Ir4La9O24Rb in I4/m by r2SCAN => shear modulus G 54.1 GPa, modulus of elasticity 142 GPa, Poisson's ratio σ 0.32, density ρ 7.70 g/cm³, bulk modulus of elasticity 124 GPa, elastic anisotropy (universal index) 0.33
YPd3P in I4mm by PBEsol => basal-plane ρλ 13.44 10⁻¹⁶ Ω m², bulk resistivity × MFP, c direction 15.09 10⁻¹⁶ Ω m², Voigt-Reuss-Hill Poisson ratio ν_VRH 0.356, longitudinal sound speed in the polycrystalline material 5.010 km s⁻¹, polycrystalline transverse sound velocity 2.371 km s⁻¹, Debye characteristic temperature from elastic data 309.9 K
LaY3Sc4O12 in Pm by r2SCAN => refractive index for light polarized along the b axis 2.070, refractive index for light polarized at θ = 28° from z and φ = 180° from x 2.114, refractive index for light polarized at θ = 62° from z and φ = 0° from x 2.123
CrGa2Sb2 in Ibam by r2SCAN => ρ × λ (worst axis) 288 ×10⁻¹⁶ Ω m²
Al3Ni2Pt in P4/mmm by HSE06 => calculated band-gap energy 0.0 eV
Al5NiPt4 in Cmmm by r2SCAN => N(E) within ~0.4 eV of EF 0.356 states/eV per atom
Mg30FeNbO32 in P4/mmm by r²SCAN+U => energy above the hull (EAH) 70 meV/atom, density ρ 3.82 g/cm³
Ca3O6W in R-3, p-type transport by r²SCAN+SOC (remark: The holes are so heavy that they may hop rather than move in bands, which the calculation assumes) => thermopower at 900 K for a doping level of 1e+18 cm⁻³ 860 μV/K, thermopower at 900 K for a doping level of 1e+19 cm⁻³ 662 μV/K, thermopower at 900 K for a doping level of 1e+20 cm⁻³ 464 μV/K, thermopower at 900 K for a doping level of 1e+21 cm⁻³ 265 μV/K